| Compound | Space group | Case | Theory | Remark | Result |
|---|---|---|---|---|---|
| Tl2NpF6 | P42/mnm | - | r²SCAN+U | - | electric field gradient V_zz at Tl 6.24 ×10²¹ V/m²; electric field gradient asymmetry η at the thallium nucleus 0.93 |
| Ti4GeAsN2 | P-6m2 | - | r2SCAN meta-GGA | - | density of states at the Fermi level 0.44 per eV per atom |
| YTaRh2Sb2 | Pmn21 | - | r2SCAN meta-GGA | - | energy offset between the first and second valence bands 0.08 eV |
| Sn3Zn6Sr2 | P-62m, no. 189 | - | r2SCAN meta-GGA | - | density of states at the Fermi level 0.20 per eV per atom |
| MoAc2LiO6 | P2_1/c, no. 14 | - | r²SCAN+U | - | average Li Bader charge 0.91 e; average Ac Bader charge 2.29 e; average Mo Bader charge 2.58 e; average O Bader charge -1.34 e |
| Sr3SSe2 | P-3m1 | neutral Se-on-S antisite, 24-atom cell, from the pure elements | HSE06 hybrid DFT | - | defect formation enthalpy ΔH_f 0.15 eV |
| H4SnNCl3 | R3, no. 146 | at 4.5 GPa | HSE06+D3 | - | volumetric strain -18.67 % |
| AlPd2Ca2 | C2/c, no. 15 | - | r2SCAN meta-GGA | - | percent change in lattice parameter a per 1% change in volume 0.30; Δb/b (%) per 1% ΔV/V 0.40; relative change in cell parameter c (%) for a relative volume change of 1% 0.27 |
| Ge2Te3 | P-31m, no. 162 | - | r2SCAN meta-GGA | - | formation energy from the elements -0.03 eV per atom |
| TaZr2Mg3N6 | C2/m, no. 12 | - | r2SCAN meta-GGA | - | V/N 11.1 Å³ per atom |
| Ag3F | P2_1/m, no. 11 | - | r2SCAN meta-GGA | - | elastic constant C11 132 GPa; elastic constant C12 67.8 GPa; elastic constant C13 87.3 GPa; elastic constant C22 127 GPa; elastic constant C23 77.0 GPa; elastic constant C33 111 GPa |
| PdAuBi | P63/mmc | (11-20) surface | r²SCAN+rVV10 | perhaps lowered by a distortion | γ_surf 0.71 J/m² |
| PdFe2Ba3O9 | P-3m1, no. 164 | - | r²SCAN+U | - | Ba 5d partial density of states at the Fermi level per eV per Ba atom 0.068; Fe 3d partial density of states at the Fermi level per eV per Fe atom 0.17; Pd 4d partial density of states at the Fermi level per eV per Pd atom 1.79; O 2p partial density of states at the Fermi level per eV per O atom 0.71 |
| Nb8Ta | - | slab cut parallel to the (100) plane, roughly 10 angstroms thick | DFT (PBEsol) | - | lattice parameter a 3.270 angstrom; b 9.821 angstrom; average nearest-neighbor distance ⟨d_NN⟩ 2.762 angstrom; z_max − z_min of the atomic positions 7.878 angstrom |
| ZrHfO4 | Pc, no. 7 | fluorine-on-oxygen substitution next to an oxygen self-interstitial, alloy with ordered site occupancy | HSE06 hybrid DFT | the host may rearrange around F_O–O_i(+1) | total magnetization for charge state q = +1 0 Bohr magnetons |
| Co2ZrHf | P4/mmm, no. 123 | - | r2SCAN meta-GGA | - | formation energy from the elements -0.36 eV per atom |